Computed values

With r2SCAN+U, we obtain for NaCrGe2O6 pyroxene a hole eff. mass (b direction) of 4.0 m_e, a hole effective mass at 23° from the normal to the ab plane of 9.7 m_e and a hole effective mass along [10−1] of 13 m_e.

With r2SCAN, we obtain for Ba3Lu2O6 in I4/mmm a valence-band hole effective mass within the ab plane of 1.3 m_e.

Calculations on SrLaCuTe2S in #63 with r2SCAN+rVV10 yield a hole effective mass along [100] of 0.52 m_e, a hole eff. mass (b direction) of 0.86 m_e and a hole effective mass along c of 2.8 m_e.

With r2SCAN, we obtain for LaF3 in #194 a valence-band hole effective mass within the ab plane of 6.3 m_e and a hole effective mass along c of 0.55 m_e.

With r2SCAN+rVV10, we obtain for CsAgDyCl5 in #15 a hole effective mass at 5° from the normal to the bc plane of 1.7 m_e, a hole eff. mass (b direction) of 2.6 m_e and a mh* (5° from c) of 4.1 m_e.

With r2SCAN, we obtain for Am2GeMoO8 in #82 a valence-band hole effective mass within the ab plane of 14 m_e and a hole effective mass along c of 19 m_e.

With r2SCAN, we obtain for Rb3ThF7 in #8 a hole eff. mass (b direction) of 36 m_e.

With r2SCAN+rVV10, we obtain for KSrLaCl6 in P-31c a valence-band hole effective mass within the ab plane of 14 m_e and a hole effective mass along c of 2.4 m_e.

With r2SCAN+U, we obtain for Cs2KMn3F12 in #15 a hole eff. mass (b direction) of 2.3 m_e and a hole effective mass along [100] of 2.5 m_e.

Calculations on Rb2BaZn2O4 in #12 with r2SCAN yield a hole eff. mass (b direction) of 2.1 m_e, a mh* (4° from c) of 2.2 m_e and a hole effective mass at 4° from the normal to the bc plane of 5.0 m_e.

Calculations on RbTl2TmI6 in #146 with r2SCAN+rVV10 yield a valence-band hole effective mass within the ab plane of 1.1 m_e and a hole effective mass along c of 3.5 m_e.

Calculations on 1T-PtS2 with r2SCAN+rVV10 yield a valence-band hole effective mass within the ab plane of 0.81 m_e and a hole effective mass along c of 0.74 m_e.